PET-OMAD-S (machine-learned potential) gives orthorhombic La4PdO8 in Cmmm, orthorhombic a unit cell volume (26 atoms) of 380.1 Å³.

DFT-PBEsol gives rhombohedral GeSi9 in R3m, rhombohedral a volume of the conventional unit cell (hexagonal axes) of 609.0 Å³ and a number of formula units Z of 3.

hybrid DFT (HSE06) gives ScTiSbO6 in P42nm a unit cell volume (Z = 2) of 202.5 Å³.

HISS gives tetragonal NbCu in P4/mmm, tetragonal a cell volume (2 atoms) of 29.70 Å³.

PET-OMat-S (machine-learned potential) gives monoclinic ZnPd2Si2 in C2/m, monoclinic a volume of the conventional unit cell of 163.4 Å³, a number of formula units Z of 2 and a volume per atom of 16.34 Å³.

DFT (r2SCAN) gives cubic TiIn31P32 in P-43m, cubic a unit cell volume (Z = 1) of 1643 Å³ and a volume per atom of 25.67 Å³.

SevenNet-0 (machine-learned potential) predicts that orthorhombic VNbO4 in Cmmm, orthorhombic has a conventional cell volume (12 atoms) of 140.6 Å³.

PET-OMAD-S (machine-learned potential) predicts that cubic NaZn2 in Fd-3m, cubic has a volume of the unit cell (Z = 8) of 428.2 Å³.

MS2 gives cubic BN in F-43m, cubic a cell volume (8 atoms) of 46.70 Å³.

rigid-ion Morse (force field) predicts that tetragonal CaTiO3 in I4/mcm, tetragonal has a volume of the conventional unit cell (Z = 4) of 225.7 Å³.

DFT (r2SCAN) predicts that MgS in P63mc has a unit cell volume of 722.5 Å³ and a number of formula units Z of 16.

EAM (force field) predicts that NiCu7 in Fm-3m has a volume of the conventional unit cell of 376.5 Å³ and a number of formula units Z of 4.

r²SCAN+rVV10 predicts that rhombohedral HgSn2Se3 in R3m, rhombohedral has a cell volume (hexagonal axes, 18 atoms) of 505.4 Å³.

r²SCAN+rVV10 predicts that Ag3Au3Sb2S6 in P1 has a cell volume V of 310.7 Å³ and a number of atoms in the cell of 14.

HSE06+D3 gives monoclinic AlSBr in C2/m, monoclinic a unit cell volume of 332.4 Å³ and a number of atoms in the cell of 12.

vdW-DF-cx predicts that zincblende InN has a conventional cell volume (Z = 4) of 128.2 Å³.